Calculations on tetragonal AuCu4 [I4/m, tetragonal] with PET-OMAD-S (machine-learned potential) yield a volume of the unit cell of 125.1 Å³, a number of atoms in the cell of 10 and a volume per atom of 12.51 Å³. Calculations on In3Se2S [P3m1] with rev-vdW-DF2 yield a volume of the unit cell (12 atoms) of 344.7 Å³ and a volume per atom of 28.72 Å³. Calculations on orthorhombic Cs2CuNbSe4 [Fddd, orthorhombic] with PBE0 yield a volume of the unit cell of 2243 Å³ and a number of atoms in the cell of 64. Calculations on rhombohedral Zr3VC2N2 [R-3m, rhombohedral] with PBEsol (remark: not the ground state; doubtful) yield a volume of the unit cell (hexagonal axes) of 273.6 Å³ and a number of atoms in the cell of 24.